Simulation summary

self-consistent phonons (a learned potential corrected by r²SCAN, on DFT's structure as the potential relaxed it when warm) run on cubic double perovskite Ba2MgWO6, temperature: 300 finished: SCPH phonon entropy Sph(300 K) from an ML potential with an r²SCAN correction = 218 J/(mol K), lowest temperature of dynamical stability from SCPH with an r2SCAN-corrected MLIP = 0.0 K
self-consistent phonons (a learned potential corrected by r²SCAN, on DFT's structure as the potential relaxed it when warm) run on KZnSb (P63/mmc), temperature: 300 finished: SCPH phonon entropy Sph(300 K) from an ML potential with an r²SCAN correction = 129.0 J/(mol K), lowest temperature of dynamical stability from SCPH with an r2SCAN-corrected MLIP = 0.0 K, SCPH anharmonicity σ at room temperature excluding zero-point fluctuations (interatomic potential corrected to the r2SCAN level) = 0.23
self-consistent phonons (a learned potential corrected by r²SCAN, on DFT's structure as the potential relaxed it when warm) run on potassium barium vanadium oxide (KBaVO4) (Pnma), temperature: 300 finished: SCPH phonon entropy Sph(300 K) from an ML potential with an r²SCAN correction = 184.8 J/(mol K), lowest temperature of dynamical stability from SCPH with an r2SCAN-corrected MLIP = 0.0 K, SCPH anharmonicity σ at room temperature excluding zero-point fluctuations (interatomic potential corrected to the r2SCAN level) = 0.23
self-consistent phonons (a learned potential corrected by r²SCAN, on DFT's structure as the potential relaxed it when warm) run on barium cadmium phosphide (BaCd2P2) (P-3m1), temperature: 300 finished: SCPH phonon entropy Sph(300 K) from an ML potential with an r²SCAN correction = 190.5 J/(mol K), lowest temperature of dynamical stability from SCPH with an r2SCAN-corrected MLIP = 0.0 K
self-consistent phonons (a learned potential corrected by r²SCAN, on DFT's structure as the potential relaxed it when warm) run on CaWO4 (I41/a), temperature: 300 finished: SCPH phonon entropy Sph(300 K) from an ML potential with an r²SCAN correction = 122.4 J/(mol K), lowest temperature of dynamical stability from SCPH with an r2SCAN-corrected MLIP = 0.0 K; vs experiment: standard entropy = 126.4 J/(mol K) (scheelite, 298.15 K)
self-consistent phonons (a learned potential corrected by r²SCAN+rVV10, on DFT's structure as the potential relaxed it when warm) run on potassium fluoride (K35F39) (P2/m), temperature: 300 finished: SCPH phonon entropy Sph(300 K) from an ML potential with an r²SCAN correction = 2405 J/(mol K), SCPH anharmonicity σ at room temperature excluding zero-point fluctuations (interatomic potential corrected to the r2SCAN level) = 0.66
self-consistent phonons (a learned potential corrected by r²SCAN, on DFT's structure as the potential relaxed it when warm) run on beryllium scandium fluoride (Be2ScF7) (Pa-3), temperature: 300 finished: SCPH phonon entropy Sph(300 K) from an ML potential with an r²SCAN correction = 207 J/(mol K), lowest temperature of dynamical stability from SCPH with an r2SCAN-corrected MLIP = 320 K, SCPH anharmonicity σ at room temperature excluding zero-point fluctuations (interatomic potential corrected to the r2SCAN level) = 0.27
self-consistent phonons (a learned potential corrected by r²SCAN+rVV10, on DFT's structure as the potential relaxed it when warm) run on barium tin sulfide (BaSnS3) (Pnma), temperature: 300 finished: SCPH phonon entropy Sph(300 K) from an ML potential with an r²SCAN correction = 165.0 J/(mol K), lowest temperature of dynamical stability from SCPH with an r2SCAN-corrected MLIP = 0.0 K